When AmZr7O16 (space group P1, No. 1) is calculated with r2SCAN, the distance between the nearest zirconium and oxygen atoms is 2.03 Å and the distance between the nearest americium and oxygen atoms is 2.16 Å.
We ran r2SCAN+rVV10 on C11H10N2O5S (space group P-1, No. 2) and found that its avg. Bader vol. (C) is 9.1 Å^3, its avg. Bader vol. (H) is 6.2 Å^3, its avg. Bader vol. (O) is 17.0 Å^3, its avg. Bader vol. (N) is 14.1 Å^3 and its avg. Bader vol. (S) is 4.1 Å^3.
We ran r2SCAN+rVV10 on K2SrNpS4 (space group P2/m) and found that its magnetic moment on the neptunium atom is 2.94 Bohr magnetons.
When BiAlTe3 (010) (space group P21/m, No. 11) (8.3 Å thick) is calculated with r2SCAN (remark: doubtful: it includes the strain energy of another functional's geometry), the E_surf is 0.19 J m⁻².